Calculated properties

Zr3Li (P63/mmc, #194) was studied in GGA-PBEsol, where its elastic stiffness constant C44 equals 26.27 GPa, its Poisson's ratio (Voigt–Reuss–Hill average) equals 0.346, its longitudinal acoustic velocity (polycrystalline average) equals 4.368 km s⁻¹, its vt (polycrystal) equals 2.120 km s⁻¹ and its Debye temperature derived from elastic moduli equals 259.4 K. Mo2W2Ta (P4/nmm, #129) was studied in r²SCAN, where its K0 equals 278 GPa. A freestanding sheet of SnGeSSe3 (Cm, #8) (2 layers thick) was studied in PET-MAD-S 1.6+D3(BJ) (machine-learned potential), where its cleavage energy equals 0.33 J m⁻². Within BEEF-vdW, AlZnAuTi (P2/m, #10) is found to have a computed bandgap of 0.00 eV. Within r²SCAN, CoNi6Sn (P-6m2) is found to have a hyperbolic bandwidth of 0.00 eV and an average interband ε₂ between 800 and 2500 nm of 56. A (0001)-oriented surface of Al2Cs3H3F6 (P63/mmc, #194) was studied in band alignment in G0W0 (on r2SCAN's bands), where its IP (G0W0, most stable surface) equals 7.99 eV and its G0W0 electron affinity of the most stable surface equals -0.42 eV. Within r²SCAN, PaBa2TlO6 (C2/m, #12) is found to have a Vzz at the Pa nucleus of -8.18 ×10²¹ V/m² and a Pa quadrupolar asymmetry parameter ηQ of 0.85. In2PdSrGe (I4mm, #107) was studied in r²SCAN, where its D(EF) equals 0.34 per eV per atom. Within r2SCAN with HSE06 band edges, Mg replacing Al in Al2CaSiO6 (Cc, #9) (4a position with (x, y, z) = (0.01, 0.41, 0.52)) is found to have a number of unpaired electrons (q = 0) of 1 and a number of unpaired electrons (q = -1) of 0.00. Within r²SCAN, ZnHfMg14 (P-6m2, #187) is found to have a DOS(EF) (with SOC) of 0.44 per eV per atom and a cohesive energy with SOC of 1.92 eV atom⁻¹. glassy 26.1Al2O3·42.3MgO·14.8Ta2O5·16.9SiO2 was studied in a learned potential, where its volumetric mass density equals 4.284 g/cm3, its number density equals 79.924 atoms/nm³ and its mean cation co-ordination number equals 4.784. Within HSE06, amorphous Si39La36Sc25 oxynitride with 30% N (remark: a learned potential made the glass) is found to have a computed band gap (tail states included) of 4.029 eV. N replacing O in Sc2O2S (P63/mmc, #194) was studied in r2SCAN with HSE06 band edges (remark: further charges may be stable), where its number of unpaired electrons (q = 0) equals 1 and its number of unpaired electrons (q = -1) equals 0.00. PbCo2Sc (Fm-3m, #225) was studied in LDA, where its formation energy equals -0.20 eV atom⁻¹. Fe3CrW2 (R-3m, #166) was studied in r2SCAN + SOC, where its orbital moment μL of Fe for spins parallel to the c axis equals 0.101 μB and its iron orbital moment m_orb for S ∥ a equals 0.105 μB. SnPd6Ti3 (P-1, #2) was studied in r²SCAN, where its N_3d(EF) of Ti in states/(eV·Ti atom) equals 1.04, its N_4d(EF) of Pd in states/(eV·Pd atom) equals 0.23, its N_5s(EF) of Sn in states/(eV·Sn atom) equals 0.043 and its N_5p(EF) of Sn in states/(eV·Sn atom) equals 0.42.